First-principles data

Ti2GeSi3 (C2221), interstitial Cl | r2SCAN (remark: with the framework broken) | binding energy of one added Cl atom: -3.99 eV